Simulation summary

r²SCAN+rVV10 run on BCuNa₂P₂ (space group Ibam) finished: mean atomic volume = 15.5 Å³ per atom
PBEsol, harmonic run on GaPt₂Ti (space group P6₃/mmc), element: Ga finished: lowest Γ-point optical phonon frequency (PBEsol, negative if imaginary) = 47 cm^-1, highest Γ-point phonon frequency without LO-TO splitting (PBEsol) = 246 cm^-1, lowest cell-doubling zone-boundary phonon frequency from PBEsol (imaginary frequencies given as negative) = 32 cm^-1, largest imaginary phonon frequency from PBEsol (shown as negative, 0 if none) = 0 cm^-1, ω_max (PBEsol phonons) = 256 cm^-1, mean vibrational frequency calculated with the PBEsol functional = 153 cm^-1
r²SCAN run on (H₃O)Na₂(HSO₄)(SO₄)·H₂O (space group P1) finished: calculated minimum direct energy gap = 6.03 eV
Stillinger-Weber (force field) run on CdHgTe₂ (space group P-4m2) finished: mean atomic volume = 33.8 Å³ per atom